Calculations on RuAg₃Cl₆ (No. 12) with r²SCAN+rVV10 yield a cell volume of 447.2 Å³, a number of formula units Z of 2 and a volume per atom of 22.36 Å³. Calculations on Mg5CdBi4 (R3m) with r2SCAN yield a cell volume (hexagonal axes) of 1746 Å³ and a number of formula units Z of 6. Calculations on GaCo₄Fe₂Si (No. 166) with r2SCAN yield a cell volume (hexagonal axes) of 267.4 Å³ and a number of formula units Z of 3. Calculations on W₂CdMgO₈ (No. 3) with PET-OMat-S (machine-learned potential) yield a cell volume of 148.6 Å³ and a number of formula units Z of 1. Calculations on V₂MnCa₂O₈ (No. 12) with r2SCAN yield a cell volume (26 atoms) of 304.1 Å³. Calculations on ordered Si₀.₅Sn₀.₅ (No. 8) with PBEsol yield a cell volume (12 atoms) of 319.0 Å³. With MACE-MPA-0 (machine-learned potential), we obtain for InAg₄La (No. 216) a cell volume of 516.6 Å³ and a number of atoms in the cell of 24. Calculations on CuMnZrSi₂ (No. 119) with r2SCAN yield a cell volume (Z = 2) of 146.4 Å³ and a volume per atom of 14.64 Å³. With r2SCAN, we obtain for rock-salt SrS a cell volume of 220.7 Å³ and a number of atoms in the cell of 8. Calculations on Y2RuIr (Fm-3m) with r2SCAN yield a cell volume of 314.9 Å³ and a number of formula units Z of 4. With r2SCAN, we obtain for MgMnPt2 (Cmmm) a cell volume of 122.0 Å³ and a number of formula units Z of 2. With vdW-DF2, we obtain for Zn₃AuCa (No. 107) a cell volume (Z = 2) of 220.1 Å³ and a volume per atom of 22.01 Å³. With BEEF-vdW, we obtain for BiAg₃S₄ (No. 121) a cell volume (16 atoms) of 421.6 Å³. With PBE+D3, we obtain for Zn₂Hg₂S₃Se (No. 6) a cell volume of 187.3 Å³ and a number of formula units Z of 1. With r2SCAN, we obtain for Pt₆Rh₂Mn (No. 12) (remark: not the ground state; doubtful) a cell volume of 266.4 Å³ and a number of formula units Z of 2. With optB86b-vdW, we obtain for ReB₂ (No. 166) a cell volume (hexagonal axes) of 82.71 Å³ and a number of formula units Z of 3.